Calculated properties

ordered CdI1.6Br0.4 (I-4) by PBE -> volume of the unit cell (30 atoms) 1976 Å³
Cu4ScInAl2S4Se4 (C2) by PBEsol -> volume of the unit cell 668.5 Å³, number of formula units Z 2
TiAuCl6 (P-1) by r2SCAN+D3(BJ) -> volume of the unit cell 188.1 Å³, number of atoms in the cell 8
Pb2SSe (P4/nmm) by PBEsol -> volume of the unit cell 216.6 Å³, number of formula units Z 2, volume per atom 27.07 Å³
Mg2MnI6 (C2/m) by LDA -> volume of the unit cell 580.9 Å³, number of atoms in the cell 18, volume per atom 32.27 Å³
Zr4ZnCd (P4/nmm) by PET-MAD-S 1.6 (machine-learned potential) -> volume of the unit cell 254.5 Å³, number of formula units Z 2
chalcopyrite BeSiN2 (I-42d) by HSE06+D3 -> volume of the unit cell 129.3 Å³, number of atoms in the cell 16
MnFeNi2 (Imm2) by MACE-MPA-0 (machine-learned potential) -> volume of the unit cell (Z = 2) 93.12 Å³
ScRhCuAu (Pmmm) by PBEsol -> volume of the unit cell 59.62 Å³, number of atoms in the cell 4
B12P6As3Bi2Sb (Pm) by PBEsol -> volume of the unit cell 329.9 Å³, number of atoms in the cell 24
In3Al3As2Sb4 (P3m1) by LDA -> volume of the unit cell 347.4 Å³, number of atoms in the cell 12
HfTaPt6 (Pmm2) by PBE -> volume of the unit cell 129.8 Å³, number of atoms in the cell 8